First-principles data

1. BeTe(110) (F-43m)/CuInS<sub>2</sub>(110) (I-42d): HSE06 valence band discontinuity ΔE<sub>v</sub> (positive if higher in BeTe) 0.61 eV
2. KN<sub>3</sub>(001) (I4/mcm)/InGaAs<sub>2</sub>(100) (P-4m2) [zincblende (110)]: r²SCAN+rVV10 with HSE06 band edges valence band discontinuity ΔE<sub>v</sub> (positive if higher in KN<sub>3</sub>) -2.46 eV, conduction band discontinuity ΔE<sub>c</sub> (positive if higher in KN<sub>3</sub>) 2.51 eV
3. Pnma GdScO3(001) on Pnma LaScO3(100): r²SCAN+rVV10 with HSE06 band edges (remark: 4f levels left out) valence band discontinuity ΔE<sub>v</sub> (positive if higher in GdScO<sub>3</sub>) 0.0728 eV, conduction band discontinuity ΔE<sub>c</sub> (positive if higher in GdScO<sub>3</sub>) 0.516 eV
4. Ba<sub>2</sub>ZrS<sub>4</sub>(001) (I4/mmm)/AlP(110) (F-43m), coincidence cell 2: r²SCAN+rVV10 with HSE06 band edges valence band discontinuity ΔE<sub>v</sub> (positive if higher in Ba<sub>2</sub>ZrS<sub>4</sub>) -0.354 eV, conduction band discontinuity ΔE<sub>c</sub> (positive if higher in Ba<sub>2</sub>ZrS<sub>4</sub>) -1.26 eV
5. SrMg<sub>2</sub>Sb<sub>2</sub>(10-11) (P-3m1)/Bi<sub>2</sub>O<sub>3</sub>(010) (P2<sub>1</sub>/c): r²SCAN+rVV10 with HSE06 band edges valence band discontinuity ΔE<sub>v</sub> (positive if higher in SrMg<sub>2</sub>Sb<sub>2</sub>) 2.17 eV
6. MgAl<sub>2</sub>O<sub>4</sub>(110) (Fd-3m)/GaAs(110) (F-43m): r²SCAN+rVV10 with HSE06 band edges valence band discontinuity ΔE<sub>v</sub> (positive if higher in MgAl<sub>2</sub>O<sub>4</sub>) -4.05 eV, conduction band discontinuity ΔE<sub>c</sub> (positive if higher in MgAl<sub>2</sub>O<sub>4</sub>) 1.91 eV
7. CsCuO(010) (Cmcm)/YNiSb(110) (F-43m), coincidence cell 2: r²SCAN+rVV10 with HSE06 band edges valence band discontinuity ΔE<sub>v</sub> (positive if higher in CsCuO) -1.41 eV, conduction band discontinuity ΔE<sub>c</sub> (positive if higher in CsCuO) 0.378 eV
8. SnO(001) (P4/nmm)/Si(110) (Fd-3m), coincidence cell 3: r²SCAN+rVV10 with HSE06 band edges valence band discontinuity ΔE<sub>v</sub> (positive if higher in SnO) 0.278 eV, conduction band discontinuity ΔE<sub>c</sub> (positive if higher in SnO) -0.595 eV
9. AlSb(110) (F-43m)/ScNiBi(110) (F-43m): r²SCAN+rVV10 with HSE06 band edges valence band discontinuity ΔE<sub>v</sub> (positive if higher in AlSb) -1.14 eV, conduction band discontinuity ΔE<sub>c</sub> (positive if higher in AlSb) 0.214 eV
10. AlInP<sub>2</sub>(112) (P-4m2) [zincblende (110)]/SiGe(110) (F-43m), coincidence cell 2: r²SCAN+rVV10 with dielectric-dependent hybrid r²SCAN band edges (remark: not checked against measurements) valence band discontinuity ΔE<sub>v</sub> (positive if higher in AlInP<sub>2</sub>) -1.06 eV
11. Ba<sub>3</sub>W<sub>2</sub>O<sub>9</sub>(01-12) (R-3c)/InAs(110) (F-43m): r²SCAN+rVV10 with HSE06 band edges valence band discontinuity ΔE<sub>v</sub> (positive if higher in Ba<sub>3</sub>W<sub>2</sub>O<sub>9</sub>) -3.09 eV, conduction band discontinuity ΔE<sub>c</sub> (positive if higher in Ba<sub>3</sub>W<sub>2</sub>O<sub>9</sub>) 1.55 eV
12. Fm-3m MnO(100) on Pmn21 Cu2MgSiS4(110): r²SCAN+rVV10 with HSE06 band edges valence band discontinuity ΔE<sub>v</sub> (positive if higher in MnO) -0.04 eV, conduction band discontinuity ΔE<sub>c</sub> (positive if higher in MnO) -0.14 eV